Calculated properties

crystal, symmetry, theory, remark, result
Tl2Sb4Te, "R-3m, no. 166", r²SCAN+rVV10, -, volume of the unit cell (hexagonal axes) 675.4 Å³; number of formula units Z 3; volume per atom 32.16 Å³
TaAsO, "C2/m, no. 12", PBEsol, -, cell volume V 482.0 Å³; number of atoms in the cell 24
Co2W2SiP, "Cmcm, no. 63", r2SCAN, -, volume of the conventional unit cell 282.5 Å³; number of atoms in the cell 24; volume per atom 11.77 Å³
Cu-Ag-Zn compound CuAg4Zn4, "I4/mmm, no. 139", r2SCAN, -, volume of the conventional unit cell 272.2 Å³; number of formula units Z 2
cesium gadolinium telluride CsGdTe4, "P4/nbm, no. 125", CHGNet 0.3.0+D3(BJ) (machine-learned potential), -, unit cell volume 425.6 Å³; number of formula units Z 2
rhombohedral bismuth(III) telluride, "R-3m, no. 166", HSE06+D3, -, cell volume (hexagonal axes) 519.0 Å³; number of atoms in the cell 15
TiAg3LiSe2S2, "Cmm2, no. 35", r²SCAN+D3(BJ)-ATM, -, volume of the unit cell (Z = 2) 427.2 Å³
monocalcium aluminate-II, -, r²SCANh, -, cell volume (56 atoms) 695.0 Å³
antiperovskite Mn3CuN, Pm-3m, r2SCAN, -, unit cell volume (5 atoms) 60.95 Å³
scandium zirconium oxide Sc3ZrO, "P4/mmm, no. 123", r²SCAN+rVV10, -, cell volume V (Z = 1) 93.55 Å³
Ti2Tl3, Fdd2, PET-OMat-S (machine-learned potential), -, conventional cell volume 883.6 Å³; number of atoms in the cell 40
thallium silver copper bromide Tl2AgCu2Br6, "C2/m, no. 12", r²SCAN+rVV10, -, unit-cell volume (Z = 2) 631.4 Å³; volume per atom 28.70 Å³
Ta-Ni compound Ta3Ni, "P4/mmm, no. 123", PBEsol, -, conventional cell volume (4 atoms) 63.64 Å³
Nb4CN2, "I-4m2, no. 119", PET-OMat-S (machine-learned potential), -, unit cell volume 174.0 Å³; number of formula units Z 2
rhombohedral YOF, R-3m, rVV10, -, "conventional cell volume (hexagonal axes, Z = 6) 241.8 Å³"
ZrS2, P-3m1, HSE06+D3, -, conventional cell volume (3 atoms) 64.14 Å³
AlB2-type tungsten diboride, -, PBEsol, -, unit cell volume (3 atoms) 26.05 Å³
Y-Ru-Au compound Y3RuAu2, "P4/mmm, no. 123", r2SCAN, -, cell volume (6 atoms) 131.1 Å³; volume per atom 21.84 Å³
lanthanum orthophosphate, "P21/c, no. 14", HSE06, -, unit cell volume (Z = 4) 308.9 Å³
lead titanium tin oxide Pb2TiSnO6, "Pmm2, no. 25", MACE-MPA-0 (machine-learned potential), -, conventional cell volume (10 atoms) 137.3 Å³; volume per atom 13.73 Å³
potassium hexafluorobromate, "R-3m, no. 166", PET-MAD-S 1.6 (machine-learned potential), -, volume of the conventional unit cell (hexagonal axes) 358.1 Å³; number of formula units Z 3; volume per atom 14.92 Å³
Mn-Zn compound MnZn3, "P4/mmm, no. 123", PET-OMat-S (machine-learned potential), doubtful, unit cell volume 51.74 Å³; number of formula units Z 1
tetraberyllium boride, "P4/nmm, no. 129", AM05, -, unit cell volume (Z = 2) 77.90 Å³; volume per atom 7.790 Å³
Cs5HBr4, "I4/mmm, no. 139", PBEsol, -, cell volume V (Z = 2) 891.3 Å³
Co3(SeO4)(OH)5, Cm, r²SCAN+U, -, conventional cell volume (36 atoms) 345.2 Å³
potassium lanthanum titanium oxide KLaTi2O6, "Fm-3m, no. 225", PBEsol, -, cell volume V (Z = 4) 467.5 Å³
C16H11IS, P1, r²SCAN+D4, -, conventional cell volume 332.7 Å³; number of atoms in the cell 29
hafnium oxysulfide, "P4/nmm, no. 129", PBEsol, -, cell volume 78.53 Å³; number of atoms in the cell 6
beryllium zinc cadmium telluride Be2ZnCdTe4, "Pm, no. 6", PBEsol, -, unit-cell volume 208.8 Å³; number of formula units Z 1
Ni2TiAl, Fm-3m, r2SCAN, -, volume of the unit cell 199.8 Å³; number of formula units Z 4; volume per atom 12.49 Å³
YOs3P2, P6/mmm, r2SCAN, -, unit cell volume 94.50 Å³; number of formula units Z 1; volume per atom 15.75 Å³
TlLi2ICl2, "I-42m, no. 121", r2SCAN, -, conventional cell volume (24 atoms) 646.9 Å³